r2SCAN meta-GGA predicts that CaSnS3 [R-3c, no. 167] has a unit cell volume (hexagonal axes, Z = 6) of 692.7 Å³.

r2SCAN+rVV10 predicts that FrCuCl3 [C2/c, no. 15] has a unit cell volume (20 atoms) of 544.8 Å³.

HSE06 hybrid DFT predicts that Ta3AlB8 [P6/mmm, no. 191] has a unit cell volume (Z = 1) of 107.6 Å³.

DFT-LDA gives ScGaO3 [R32, no. 155] a unit cell volume (hexagonal axes, Z = 6) of 311.7 Å³.